First-principles data

## TlIn2CrBr6 (space group P21/c)
r²SCAN+U+rVV10 results
formation energy: -0.86 eV per atom

## CuPtCl5 (space group C2/c)
r²SCAN+U+rVV10 results
calculated band gap: 0.00 eV

## PuCdLiO₅ (space group C2/c)
r²SCAN+U results
electrons per atom (filled shells, Cd 4d): 9.9
band centre from the valence band top (filled shells, Cd 4d): -6.74 eV
electrons per atom (filled shells, Pu 6d): 1.7
band centre from the valence band top (filled shells, Pu 6d): -3.48 eV
electrons per atom (filled shells, Pu 5f): 4.7
band centre from the valence band top (filled shells, Pu 5f): -1.95 eV

## BiCeK₂S₄ (space group P2/m)
r²SCAN+rVV10 shifted to the HSE06 gap results
refractive index at long wavelengths: 2.21
electronic permittivity: 4.88
refractive index at 589 nm: 2.29
birefringence at long wavelengths: 0.156
birefringence at 589 nm: 0.186
Abbe number: 20

## I-42d CuAlS2(110) on Fd-3m Si(110), fit 2
r²SCAN+rVV10 results
remark: not checked against measurements
valence offset (film less substrate): -0.74 eV
conduction offset (film less substrate): 0.76 eV

## CrLi₆Br₈ (space group I4/mmm)
HSE06 results
sizes of the largest moments within atomic spheres (Cr): 3.59 μB

## VAlO₄ (space group C222₁), hole-type charge carriers
r²SCAN + SOC results
Seebeck coefficient at 300 K (doping 1e+18 per cm³): 771 μV/K
Seebeck coefficient at 300 K (doping 1e+19 per cm³): 572 μV/K
Seebeck coefficient at 300 K (doping 1e+20 per cm³): 374 μV/K
Seebeck coefficient at 300 K (doping 1e+21 per cm³): 177 μV/K

## Fe₂PdTe₄ (space group C2/m)
PET-OMat-S (machine-learned potential) results
volume: 22.0 Å³ per atom

## AlScO₃ perovskite (space group Pnma), N dopant on an O site, defect on 8d at 0.19, 0.56, 0.69, under the growth conditions where it forms most easily
r²SCAN with HSE06 band edges results
remark: further charges may be stable
formation energy with Fermi level at valence band top (charge +3): -1.21 eV
formation energy with Fermi level at valence band top (charge +2): -0.04 eV
formation energy with Fermi level at valence band top (charge +1): 1.12 eV
formation energy with Fermi level at valence band top (charge 0): 2.56 eV
formation energy with Fermi level at valence band top (charge -1): 4.78 eV

## Ca2AuO2Br (space group R-3m)
v2-sregTM results
remark: doubtful
hole mass (harmonic mean over directions): 7.160 m_e

## BiAu₂Sr₂As (space group Pmma)
r²SCAN+rVV10 results
volume: 26.9 Å³ per atom

## TaK₂Br₂Cl₄ (space group C2/m)
r²SCAN+rVV10 results
nearest neighbours (Ta–Cl): 2.40 Å
nearest neighbours (Ta–Br): 2.59 Å
nearest neighbours (K–Cl): 3.31 Å

## Hf2ON2 (space group P1)
r²SCAN + SOC results
valence spin splitting: 0.00 meV
valence spin splitting coefficient α: 0.07 eV Å
conduction spin splitting: 0.00 meV
conduction spin splitting coefficient α: 0.07 eV Å

## TiHoGe (space group P4/nmm)
LDA results
shear modulus: 48 GPa
Young's modulus: 126 GPa

## Sb₄₀Ge₂₈Te₃₂ glass
r²SCAN+rVV10 results
remark: a learned potential made the glass
density: 5.852 g/cm³
Young's modulus: 32.004 GPa
mean coordination: 3.113
mean bond length: 2.770 Å
formation energy: 0.092 eV/atom

## BiInPd₂Ti₂ (space group I4̄2d)
r2SCAN results
calculated least direct gap: 0.48 eV
calculated band gap with spin-orbit coupling: 0.46 eV